formula; symmetry; method; result
C18H4Cl4N4S4; P-1; rVV10; "unit cell volume 455.3 Å³; number of formula units Z 1"
AcCl6Cs3; P2_1/c; PBE; "volume of the conventional unit cell 868.4 Å³; number of formula units Z 2"
Ni2SiGe; P21; PET-OMat-S (machine-learned potential); "unit-cell volume 98.67 Å³; number of formula units Z 2"
AgAt2Li; P3m1; PET-MAD-S 1.6 (machine-learned potential); "conventional cell volume 149.9 Å³; number of formula units Z 1; volume per atom 37.49 Å³"
CuHg2GaS4; I-42m; HSE06; "volume of the conventional unit cell 356.2 Å³; number of atoms in the cell 16"
C2Fe4GeSc2Si; Amm2; r2SCAN+rVV10; "conventional cell volume 243.3 Å³; number of formula units Z 2; volume per atom 12.17 Å³"
Lu2ScCuO6; P-1; HSE06; "unit cell volume 118.7 Å³; number of formula units Z 1; volume per atom 11.87 Å³"
epsilon-InSe; P-6m2; HSE06+D3; "volume of the conventional unit cell 240.5 Å³; number of atoms in the cell 8"
Mo5P4Sb2; P-6m2; r2SCAN; cell volume V (11 atoms) 195.4 Å³
CoIn2Zr6; P-62m; r2SCAN; "volume of the unit cell (Z = 1) 193.7 Å³; volume per atom 21.52 Å³"
FeTi6SbO16; C2/m; r2SCAN+U; "unit-cell volume (48 atoms) 509.3 Å³; volume per atom 10.61 Å³"
elemental bismuth-II; -; r2SCAN+rVV10; unit-cell volume (4 atoms) 132.8 Å³
C4Sc3Ta; Pm-3m; r2SCAN; unit cell volume (Z = 1) 96.08 Å³
YZn3; Cmcm; r2SCAN; "unit cell volume 288.0 Å³; number of formula units Z 4"
AuBa2O6Sc; Fm-3m; MACE-MPA-0 (machine-learned potential); "cell volume V 569.3 Å³; number of formula units Z 4; volume per atom 14.23 Å³"
Ag4Cu4Rh; I4/mmm; r2SCAN; "cell volume V (Z = 2) 258.1 Å³; volume per atom 14.34 Å³"